{"compound": "delafossite ScCuO2", "space_group": "R-3m, no. 166", "method": "r²SCAN+U", "density [g/cc]": 4.58, "signed distance to the hull of all other phases (positive above) [meV per atom]": 3}
{"compound": "BeZnSe2", "space_group": "Pmn21, no. 31", "system": "temperature: 600 K", "method": "DFT-r2SCAN", "κL ∥ a (within one 100 nm grain) [W/m-K]": 5.5, "lattice thermal conductivity κL of an individual 100 nm crystallite along the b axis [W/m-K]": 3.9, "single-grain lattice thermal conductivity κl (c axis, 100 nm grain) [W/m-K]": 3.9}